Calculated properties

formula & space group & functional & remark & result \\
\hline
Ba3LaO4 & C2/m & r²SCAN+rVV10 & - & volume of the unit cell 314.6 Å³; number of formula units Z 2; volume per atom 19.66 Å³ \\
VSnS4 & P2/m & PBE+D3(BJ) & - & volume of the unit cell (Z = 1) 116.9 Å³ \\
hcp Ar & P63/mmc & rVV10 & - & volume of the unit cell (2 atoms) 69.23 Å³; volume per atom 34.62 Å³ \\
Ta2ZnC & P63/mmc & r2SCAN & - & volume of the unit cell 113.8 Å³; number of formula units Z 2 \\
CaN$_2$Ta & Fd$\bar{3}$m, cubic & r2SCAN & - & volume of the unit cell 768.0 Å³; number of atoms in the cell 64 \\
H$_{11}$HfO$_{12}$Y$_3$ & P1, triclinic & r²SCAN+rVV10 & - & volume of the unit cell (27 atoms) 225.7 Å³ \\
CTlZr$_2$ MAX phase & - & r2SCAN & - & volume of the unit cell 148.5 Å³; number of atoms in the cell 8 \\
Cs2Al2Sb2O7 & P-3m1 & r2SCAN & - & volume of the unit cell (13 atoms) 254.4 Å³ \\
ZrNiAl-type HfPRu & - & r2SCAN & - & volume of the unit cell 134.0 Å³; number of formula units Z 3 \\
sillenite Bi$_{25}$FeO$_{40}$ & P23, cubic & r²SCAN+U & - & volume of the unit cell 1078 Å³; number of formula units Z 1 \\
NbSSe & R3m, rhombohedral & GFN1-xTB (tight binding) & - & volume of the unit cell (hexagonal axes) 147.8 Å³; number of formula units Z 3 \\
Ag$_2$I$_4$MoO$_{14}$ & C2/c, monoclinic & revTPSS & - & volume of the unit cell 1219 Å³; number of atoms in the cell 84; volume per atom 14.51 Å³ \\
BrClGe & C2/m, monoclinic & rVV10 & doubtful: it relaxed to a cell whose proportions differ from the given one's by over 8% & volume of the unit cell (12 atoms) 340.5 Å³; volume per atom 28.38 Å³ \\
I$_4$Pt & Fdd2, orthorhombic & r²SCAN+rVV10 & - & volume of the unit cell 1339 Å³; number of formula units Z 8 \\
Ag$_4$CoNi$_2$Pt & I4mm, tetragonal & r2SCAN & - & volume of the unit cell 234.2 Å³; number of atoms in the cell 16; volume per atom 14.64 Å³ \\
GaInN$_2$ & P3m1, trigonal & PBEsol & - & volume of the unit cell 160.8 Å³; number of formula units Z 3; volume per atom 13.40 Å³ \\
CuPaRh$_2$ & P4/mmm, tetragonal & PBEsol & - & volume of the unit cell (4 atoms) 62.92 Å³ \\
TaW2Si6 & C222 & r2SCAN & - & volume of the unit cell 246.1 Å³; number of formula units Z 2 \\
Sc4CoNi & C2/c & r2SCAN & - & volume of the unit cell 462.5 Å³; number of atoms in the cell 24 \\
Ba2Ni2Zn7 & P-1 & r2SCAN & - & volume of the unit cell (11 atoms) 225.7 Å³ \\
BiSeI & Pnma & PBEsol & - & volume of the unit cell (12 atoms) 383.8 Å³ \\
pyrite-type RuS2 & Pa-3 & revPBE & - & volume of the unit cell 182.6 Å³; number of atoms in the cell 12 \\
Li$_3$NO$_4$ & P6$_3$/mmc, hexagonal & r²SCAN+rVV10 & - & volume of the unit cell (Z = 2) 160.3 Å³ \\
CrP$_2$RbS$_5$Se$_2$ & C2, monoclinic & r²SCAN+rVV10 & - & volume of the unit cell (Z = 2) 549.6 Å³ \\
BeSe$_4$Zn$_3$ & I$\bar{4}$2m, tetragonal & PET-MAD-S 1.6 (machine-learned potential) & - & volume of the unit cell 339.1 Å³; number of atoms in the cell 16 \\
AlGa$_5$N$_3$P$_3$ & P3m1, trigonal & PBEsol & - & volume of the unit cell 184.2 Å³; number of atoms in the cell 12; volume per atom 15.35 Å³ \\
FeNTi$_2$ & P6$_3$/mmc, hexagonal & r2SCAN & - & volume of the unit cell (8 atoms) 96.40 Å³ \\
Rb3Ca2Cl7 & I4/mmm & PET-MAD-S 1.6 (machine-learned potential) & - & volume of the unit cell (Z = 2) 776.1 Å³; volume per atom 32.34 Å³ \\
BrMgO$_6$Tl & P$\bar{3}$1m, trigonal & PBEsol & - & volume of the unit cell 227.2 Å³; number of atoms in the cell 18; volume per atom 12.62 Å³ \\
Be$_2$MgS$_4$Zn & P$\bar{4}$2m, tetragonal & r²SCAN+D3(BJ)-ATM & - & volume of the unit cell 139.1 Å³; number of formula units Z 1 \\
C8H6Se2 & P21/c & r²SCAN+D3(BJ)-ATM & - & volume of the unit cell 389.8 Å³; number of formula units Z 2 \\
AgGa$_2$LiTe$_4$ & I$\bar{4}$2m, tetragonal & r²SCAN+rVV10 & - & volume of the unit cell (16 atoms) 472.5 Å³ \\